compound & symmetry & theory & remark & result \\
\hline
CuFSrTe & No. 129 & r2SCAN+D3(BJ) & - & unit cell volume (Z = 2) 162.4 Å³ \\
CsI$_2$Tl & No. 123 & r2SCAN+rVV10 & - & cell volume V 166.1 Å³; number of atoms in the cell 4; volume per atom 41.53 Å³ \\
ZrNbPt4 & C2/m & DFT (r2SCAN) & - & conventional cell volume 202.2 Å³; number of formula units Z 2; volume per atom 16.85 Å³ \\
Pb$_3$Te$_4$Zn & No. 215 & DFT (PBEsol) & - & unit-cell volume 327.8 Å³; number of formula units Z 1 \\
Fe$_2$Ge$_4$IrRuSr$_2$ & No. 21 & hybrid DFT (HSE06) & doubtful & cell volume (20 atoms) 376.7 Å³; volume per atom 18.83 Å³ \\
GaBNP & P3m1 & PBE+SOC & - & volume of the unit cell 48.08 Å³; number of atoms in the cell 4 \\
BiCa$_7$F$_{16}$LiS$_4$Y$_2$ & No. 65 & r2SCAN+rVV10 & - & volume of the unit cell (124 atoms) 1843 Å³; volume per atom 14.86 Å³ \\
GaInTe & No. 109 & DFT (r2SCAN) & - & unit-cell volume (Z = 4) 394.8 Å³ \\
Ni$_2$Ru$_3$Y & No. 191 & DFT (PBEsol) & - & unit cell volume 89.92 Å³; number of atoms in the cell 6; volume per atom 14.99 Å³ \\
Ag$_2$Ca$_3$Mg & No. 123 & PET-MAD-S 1.6 (machine-learned potential) & - & volume of the conventional unit cell (6 atoms) 162.2 Å³ \\
ordered Sn$_{1.5}$Si$_{1.5}$C$_2$ & No. 44 & DFT (PBEsol) & - & volume of the conventional unit cell (20 atoms) 306.9 Å³; volume per atom 15.35 Å³ \\
ordered Ge$_{0.2}$Si$_{0.8}$ & No. 166 & DFT (PBE) & - & conventional cell volume (hexagonal axes) 630.2 Å³; number of atoms in the cell 30 \\
Ta8Nb3W2 & P-1 & DFT (r2SCAN) & - & unit-cell volume (13 atoms) 229.4 Å³ \\
BeTe$_2$Zn & No. 115 & r2SCAN+rVV10 & - & volume of the unit cell 100.8 Å³; number of formula units Z 1; volume per atom 25.19 Å³ \\
ScPtNiCu & Pmmm & SevenNet-0 (machine-learned potential) & - & unit cell volume 57.37 Å³; number of formula units Z 1; volume per atom 14.34 Å³ \\
Sc4Pt4BiSb3 & P-43m & DFT (PBEsol) & - & volume of the unit cell (Z = 1) 255.5 Å³ \\
lead dioxide & No. 62 & DFT (PBEsol) & - & unit-cell volume 160.6 Å³; number of formula units Z 4; volume per atom 13.38 Å³ \\
As$_2$O$_2$Sn$_2$Zn$_3$ & No. 139 & DFT (r2SCAN) & - & conventional cell volume 305.4 Å³; number of atoms in the cell 18 \\
HfP$_2$Rh$_2$ & No. 164 & rMS-RPBEl & - & conventional cell volume 77.27 Å³; number of atoms in the cell 5 \\
As$_2$Li$_2$NiZn & No. 115 & r2SCAN+rVV10 & - & unit-cell volume (Z = 1) 93.54 Å³ \\
permingeatite (Cu$_3$SbSe$_4$) & - & MACE-MPA-0 (machine-learned potential) & - & cell volume (Z = 2) 377.7 Å³ \\
As$_3$Be$_4$Na & No. 63 & DFT (PBE) & - & cell volume (Z = 4) 499.5 Å³ \\
rhombohedral silver bismuth selenide & - & MACE-MPA-0 (machine-learned potential) & - & cell volume (hexagonal axes) 303.8 Å³; number of formula units Z 3 \\
ordered Si$_{0.875}$Ge$_{0.125}$ & No. 215 & GFN1-xTB (tight binding) & - & cell volume 178.3 Å³; number of atoms in the cell 8 \\